Ho5BeS4 [I4/m] by r²SCAN => λ⟨ω²⟩ (r2SCAN) 175 meV², ω_ln 18.5 meV